First-principles data

Calculations on KVO3·H2O (Pnma) with G₀W₀@r2SCAN, before the exciton yield a calculated band gap by G0W0, before the exciton of 5.62 eV. Calculations on aragonite-type PrBO3 with G₀W₀@r2SCAN, before the exciton (remark: 4f levels left out) yield a calculated band gap by G0W0, before the exciton of 7.55 eV. Calculations on Cs2MgH4 (I4/mmm) with G₀W₀@r2SCAN, before the exciton yield a calculated band gap by G0W0, before the exciton of 5.18 eV. Calculations on Li2C2O4 (P-1) with G₀W₀@r2SCAN, before the exciton yield a calculated band gap by G0W0, before the exciton of 7.34 eV. With G₀W₀@r2SCAN, before the exciton, we obtain for SnHPO4 (P21/c) a calculated band gap by G0W0, before the exciton of 5.71 eV. With G₀W₀@r2SCAN, before the exciton, we obtain for Sr2Cs3Cl7 (I4/mmm) a calculated band gap by G0W0, before the exciton of 8.15 eV. With G₀W₀@r2SCAN, before the exciton, we obtain for KAlMo2O8 (P-3m1) a calculated band gap by G0W0, before the exciton of 6.78 eV. Calculations on AlScMg2O5 (P63/mmc) with G₀W₀@r2SCAN, before the exciton yield a calculated band gap by G0W0, before the exciton of 6.49 eV.